Calculated properties

Ba2Ga3Si (P-6m2), (11-20) surface, 6.5 Å film; DFT-PBEsol; density of states within about 0.2 eV of the Fermi level: 0.780 states/eV per atom
Rh₅Mn (Cmmm); DFT-r2SCAN; density of states within about 0.2 eV of the Fermi level: 1.095 states/eV per atom; spin polarisation near the Fermi level: 24.85 %; largest spin moment on one atom: 3.706 μB
MnZn₄Se₅ (R3m); DFT-r2SCAN; shear modulus: 25.9 GPa; Young's modulus: 68.3 GPa; Poisson ratio: 0.32; density: 5.10 g/cm³; hydrostatic bulk modulus: 62.2 GPa; universal anisotropy index: 0.80; vs measured: Zn0.8Mn0.2Se (alloy, wurtzite, P63mc): density 5.0685 g/cm³ (X-ray density, X-ray diffraction)
Mg3ZnO4 (P4/mmm), electrons; r2SCAN+SOC; Seebeck coefficient at 900 K (doping 1e+18 per cm³): -503 μV/K; Seebeck coefficient at 900 K (doping 1e+19 per cm³): -307 μV/K; Seebeck coefficient at 900 K (doping 1e+20 per cm³): -132 μV/K
Sb₂S (P4/nmm); r2SCAN+D3(BJ); lowest optical phonon at the zone centre (negative if imaginary): -33.80 cm⁻¹
InPbI₂Cl (Cmcm); r2SCAN+rVV10; distance to the next valence band: 0.12 eV
Ga₃PtCa₂ (Cm); DFT-r2SCAN; unscreened plasma energy of free electrons: 3.96 eV; least unscreened plasma energy over polarisations: 2.85 eV; lowest plasmon: 13.13 eV; plasmonic quality −ε1/ε2 at 633 nm: 0.08; sunlight absorbed by an opaque piece: 42 %; daylight through a 10 nm film: 25 %
Cs2KMnF6 (I4/mmm); r2SCAN+U; magnetisation: 0.25 T
Ag2MnGaSe4 (Ama2); SevenNet-0 (machine-learned potential); formation energy: -0.3 eV per atom
TaAgAl (Imma); MACE-MPA-0 (machine-learned potential); shear modulus (Hill average): 73.49 GPa; Young's modulus (Hill average): 189.6 GPa; Poisson's ratio (Hill average): 0.290; longitudinal speed of sound in a polycrystal: 4.831 km/s; transverse speed of sound in a polycrystal: 2.629 km/s; elastic Debye temperature: 343.4 K
(101̄2)-oriented Sc₂AsTe surface (P6₃/mmc); DFT-PBEsol; work function: 2.9 eV
Mg2Y3 (P4/mmm); DFT-PBEsol; volume: 27 Å³ per atom
Sc2Ir5AlB2 (P4/mbm); DFT-r2SCAN; mean Bader basin volume (Sc): 9.3 Å³; mean Bader basin volume (Ir): 19.3 Å³; mean Bader basin volume (Al): 4.6 Å³; mean Bader basin volume (B): 6.4 Å³
Zn₄Ni₅V (P4/mmm); DFT-r2SCAN; resistivity times mean free path along worst axis: 10.5 ×10⁻¹⁶ Ω m²
PtTa (Pmma); HSEsol; density of states within about 0.4 eV of the Fermi level: 0.588 states/eV per atom
FeCrAs₄ (P2/m); DFT-r2SCAN; elastic constant (C44): 58.1 GPa; elastic constant (C55): 108 GPa; elastic constant (C66): 108 GPa; elastic constant (C15): -7.5 GPa; elastic constant (C25): -7.4 GPa; elastic constant (C35): 16.4 GPa
ReSrO₂N (Pmma); DFT-r2SCAN; calculated band gap with spin-orbit coupling: 0.00 eV
FeVF₆ (R3̄), +1% biaxial strain in the (0001) plane; MACE-MPA-0 (machine-learned potential); lowest optical phonon at the zone centre (negative if imaginary): 32.04 cm⁻¹
InF (P4/nmm), electrons as charge carriers; HSE06+SOC; Seebeck coefficient at 300 K (doping 1e+18 per cm³): -8 μV/K; Seebeck coefficient at 300 K (doping 1e+19 per cm³): -8 μV/K; Seebeck coefficient at 300 K (doping 1e+20 per cm³): -8 μV/K; Seebeck coefficient at 300 K (doping 1e+21 per cm³): -9 μV/K
Ag₂GeTeO₆ (R3); DFT-HSE06; calculated least direct gap: 2.02 eV; calculated band gap with spin-orbit coupling: 1.97 eV
BaTeO₄ (P2₁/c), at 600 K; DFT-r2SCAN; lattice thermal conductivity (a): 1.0 W/(m K); lattice thermal conductivity (b): 1.5 W/(m K); lattice thermal conductivity (c): 0.84 W/(m K)
Al2Ge2O7 (C2/c), at 300 K; DFT-r2SCAN; lattice thermal conductivity (a): 12 W/(m K); lattice thermal conductivity (b): 12 W/(m K); lattice thermal conductivity (c): 12 W/(m K)
LaAsS (Pnma); DFT-r2SCAN; sunlight absorbed by an opaque piece: 62 %; daylight through a 10 nm film: 38 %; width of hyperbolic range: 0.00 eV; mean interband ε2 from 800 to 2500 nm: 9.6
PtHf (Pnma); DFT-r2SCAN; nearest neighbours (Hf–Pt): 2.74 Å
NbCuK₂S₄ (Fddd); r2SCAN+rVV10; shear modulus: 11.8 GPa; Young's modulus: 30.7 GPa; Poisson ratio: 0.29; density: 2.94 g/cm³; hydrostatic bulk modulus: 22.5 GPa; universal anisotropy index: 2.1
Pb₃Ca₅ (P6₃/mcm); DFT-r2SCAN; unscreened plasma energy of free electrons: 1.87 eV; least unscreened plasma energy over polarisations: 1.26 eV; lowest plasmon: 8.32 eV; sunlight absorbed by an opaque piece: 54 %; daylight through a 10 nm film: 29 %; width of hyperbolic range: 0.00 eV
AlGaCa₂O₅ (Cmc2₁); DFT-r2SCAN; hole mass (along c): 1.6 m_e; hole mass (along a): 6.8 m_e; hole mass (along b): 9.3 m_e
GeSb (Pmna), on the lattice of SnSb; N12 (remark: doubtful); density of states within about 0.4 eV of the Fermi level: 0.537 states/eV per atom
W/InAs(110) metal-semiconductor junction; DFT-r2SCAN; interface energy: 1.91 J/m²
RhInMgO₄ (P4₁22); DFT-r2SCAN; highest phonon frequency: 679 cm-1; highest longitudinal phonon frequency at gamma: 679 cm-1; mean phonon frequency: 377 cm-1; Debye temperature of the mean phonon frequency: 724 K; widest phonon gap: 29 cm-1; zero point energy: 70.2 meV/atom
In2SiTe6 (C2/c); r2SCAN+rVV10; largest acousto-optic figure of merit for longitudinal sound: 1301.9 10⁻¹⁵ s³/kg; largest Brillouin figure n⁷p²/ρv: 10197 10⁻⁹ m² s/kg; change of the mean refractive index with pressure: 207.60 10⁻³ per GPa; largest stress-optic coefficient: 123.95 per TPa
Pt₂PdCo₅ (I4/mmm); DFT-r2SCAN; magnetisation: 1.27 T; spin polarisation at Fermi level: -70 %